Simulation summary

According to r2SCAN+rVV10 with HSE06 band edges, the W vacancy (V_W) in WSeS (P-3m1) (at the chemical potential limit most favorable to the defect) has a formation energy with Fermi level at valence band top (charge -4) of 8.38 eV.
At the r2SCAN with HSE06 band edges level, the In vacancy (V_In) in YMgInS4 (Imma) (at the chemical potential limit most favorable to the defect) shows a formation energy with Fermi level at valence band top (charge +3) of -0.70 eV, a formation energy with Fermi level at valence band top (charge +2) of 0.69 eV, a formation energy with Fermi level at valence band top (charge +1) of 1.19 eV, a formation energy with Fermi level at valence band top (charge 0) of 2.84 eV and a formation energy with Fermi level at valence band top (charge -1) of 4.20 eV.
According to r2SCAN with HSE06 band edges, the vanadium vacancy (Vac_V) in Cu3VTe3S (R3m) (at the chemical potential limit most favorable to the defect) has a formation energy with Fermi level at valence band top (charge -2) of 3.32 eV, a formation energy with Fermi level at valence band top (charge -3) of 4.51 eV and a formation energy with Fermi level at valence band top (charge -4) of 6.04 eV.
At the r2SCAN with HSE06 band edges level, F on O's site in hexagonal Y2O2S (P-3m1) (in the growth that favours it most) shows a formation energy with Fermi level at valence band top (charge +1) of -3.11 eV.
At the r2SCAN+rVV10 with HSE06 band edges level, the Se vacancy (V_Se) in GaSe (P-6m2) (2g site at (0, 0, 0.35), under growth conditions most favorable to the defect) shows a formation energy with Fermi level at valence band top (charge +2) of 2.46 eV, a formation energy with Fermi level at valence band top (charge +1) of 2.12 eV, a formation energy with Fermi level at valence band top (charge 0) of 1.71 eV, a formation energy with Fermi level at valence band top (charge -1) of 2.78 eV and a formation energy with Fermi level at valence band top (charge -2) of 4.24 eV.
According to r2SCAN with HSE06 band edges, a Rh-on-Y antisite (Rh_Y) in La2YRhO6 (P21/c) (at the chemical potential limit most favorable to the defect) (remark: further charges may be stable) has a formation energy with Fermi level at valence band top (charge 0) of 0.05 eV, a formation energy with Fermi level at valence band top (charge -1) of 2.15 eV and a formation energy with Fermi level at valence band top (charge -2) of 4.41 eV.
According to r2SCAN+rVV10 with HSE06 band edges, Pb at the Bi position (Pb_Bi) in Bi2O2Se (C2/c) (at the chemical potential limit most favorable to the defect) has a formation energy with Fermi level at valence band top (charge +1) of -0.10 eV, a formation energy with Fermi level at valence band top (charge 0) of 1.19 eV and a formation energy with Fermi level at valence band top (charge -1) of 1.42 eV.
According to r2SCAN with HSE06 band edges, N on F's site in Sr2BN2F (Pnma) (in the growth that favours it most) (remark: further charges may be stable) has a formation energy with Fermi level at valence band top (charge -2) of 7.16 eV.
According to r2SCAN with HSE06 band edges, interstitial Si (Si_i) in Mg2Si (Fm-3m) (at the chemical potential limit most favorable to the defect) (remark: further charges may be stable) has a formation energy with Fermi level at valence band top (charge +2) of 1.70 eV, a formation energy with Fermi level at valence band top (charge +1) of 2.11 eV and a formation energy with Fermi level at valence band top (charge 0) of 2.67 eV.
According to r2SCAN with HSE06 band edges, Li at the Mg position (Li_Mg) in hexagonal RbMgF3 (Wyckoff position 4f (1/3, 2/3, 0.65), most favorable growth conditions for the defect) (remark: further charges may be stable) has a formation energy with Fermi level at valence band top (charge 0) of -0.01 eV and a formation energy with Fermi level at valence band top (charge -1) of 3.12 eV.
At the r2SCAN with HSE06 band edges level, Al at the Si position (Al_Si) in La3AgSiS7 (P63) (at the chemical potential limit most favorable to the defect) shows a formation energy with Fermi level at valence band top (charge +1) of 0.69 eV and a formation energy with Fermi level at valence band top (charge -1) of 1.18 eV.
According to r2SCAN with HSE06 band edges, the Sn vacancy (V_Sn) in tetragonal SrSnO3 (I4/mcm) (at the chemical potential limit most favorable to the defect) has a formation energy with Fermi level at valence band top (charge -4) of 13.80 eV.
According to r2SCAN with HSE06 band edges, the Si vacancy (V_Si) in InSiP3 (Pnma) (at the chemical potential limit most favorable to the defect) (remark: further charges may be stable) has a formation energy with Fermi level at valence band top (charge 0) of 1.33 eV and a formation energy with Fermi level at valence band top (charge -2) of 2.79 eV.
At the r2SCAN with HSE06 band edges level, Mn at the Li position (Mn_Li) in β-Li3PO4 (Pmn21) (4b (0.25 0.33 0.5), allowed μ_i giving the lowest defect E_form) (remark: further charges may be stable) shows a formation energy with Fermi level at valence band top (charge +3) of -4.08 eV, a formation energy with Fermi level at valence band top (charge +2) of -4.59 eV, a formation energy with Fermi level at valence band top (charge +1) of -3.41 eV, a formation energy with Fermi level at valence band top (charge 0) of 2.69 eV, a formation energy with Fermi level at valence band top (charge -1) of 8.77 eV and a formation energy with Fermi level at valence band top (charge -2) of 16.36 eV.
At the r2SCAN with HSE06 band edges level, Ti on Ta's site in SnTa2O6 (C2/c) (in the growth that favours it most) (remark: further charges may be stable) shows a formation energy with Fermi level at valence band top (charge -1) of 1.76 eV and a formation energy with Fermi level at valence band top (charge -2) of 4.24 eV.
At the r2SCAN with HSE06 band edges level, F at the S position (F_S) in Zn3P2S8 (P-4n2) (most favourable growth environment for this defect, position 8i, (x, y, z) = (0.03, 0.24, 0.37)) shows a formation energy with Fermi level at valence band top (charge +1) of -0.26 eV, a formation energy with Fermi level at valence band top (charge 0) of 2.02 eV and a formation energy with Fermi level at valence band top (charge -1) of 3.52 eV.